Within r²SCAN, perovskite NaSbO3 [#62] is found to have a Sb NQCC (absolute value) of 16.9 MHz and a maximum antimony nuclear quadrupole resonance (NQR) frequency of 4.55 MHz.

Au2Zn2In intermetallic [#127] was studied in r²SCAN, where its In NQCC (absolute value) equals 74.8 MHz and its maximum indium nuclear quadrupole resonance (NQR) frequency equals 12.5 MHz.

SbO2H5Cl6 [#15] was studied in r²SCAN+rVV10, where its O NQCC (absolute value) equals 8.94 MHz and its maximum oxygen nuclear quadrupole resonance (NQR) frequency equals 2.55 MHz.

Within r²SCAN, niobium vanadium silicide (Nb2VSi2) [#127] is found to have a V NQCC (absolute value) of 1.35 MHz, a maximum vanadium nuclear quadrupole resonance (NQR) frequency of 0.289 MHz, an electric field gradient V_zz at Si of 1.43 ×10²¹ V/m² and a silicon electric field gradient (EFG) asymmetry parameter of 0.04.

CaSc2In3 intermetallic [#123] was studied in r²SCAN, where its Sc NQCC (absolute value) equals 4.73 MHz and its maximum scandium nuclear quadrupole resonance (NQR) frequency equals 1.01 MHz.

Ni2CoPdTe6 [R3] was studied in r²SCAN, where its Pd NQCC (absolute value) equals 8.81 MHz and its maximum palladium nuclear quadrupole resonance (NQR) frequency equals 2.64 MHz.

Within r²SCAN, strontium zirconium platinum germanide (Sr2ZrPt7Ge3) [#119] is found to have a Zr NQCC (absolute value) of 3.26 MHz and a maximum zirconium nuclear quadrupole resonance (NQR) frequency of 0.979 MHz.

KMn(HCO2)3 [#15] was studied in r²SCAN+U, where its Mn NQCC (absolute value) equals 12.0 MHz and its maximum manganese nuclear quadrupole resonance (NQR) frequency equals 3.59 MHz.